[r2SCAN] CdBeSe2 [I-42d]: isochoric heat capacity CV at T = 50 K = 29.6 J/(mol K), isochoric heat capacity CV at T = 100 K = 56.0 J/(mol K), isochoric heat capacity CV at T = 200 K = 79.6 J/(mol K), isochoric heat capacity CV at T = 298 K = 88.8 J/(mol K), isochoric heat capacity CV at T = 600 K = 96.8 J/(mol K), isochoric heat capacity CV at T = 1000 K = 98.8 J/(mol K)